Simulation summary

Within r2SCAN, Hg2(CN2)Cl2 (No. 14) is found to have a me* (3° from [100]) of 0.44 m_0, an electron mass parallel to the b-axis of 0.84 m_0 and a me* (3° from c*) of 0.86 m_0.
Within r2SCAN, Bi4Ru2O11 (P-1) is found to have an electron mass 11° off the [1−10] direction of 0.39 m_0 and an electron mass 19° off the [110] direction of 0.44 m_0.
Within r²SCAN+rVV10, CsSBr2 (No. 5) is found to have an electron mass 9° off the [10−1] direction of 5.7 m_0, an electron mass parallel to the b-axis of 10 m_0 and an electron mass 25° off the [101] direction of 18 m_0.
K2ThTe3O12 (No. 62) was studied in r2SCAN, where its me* along c equals 0.53 m_0, its electron mass parallel to the b-axis equals 0.55 m_0 and its electron m* (∥ a) equals 0.58 m_0.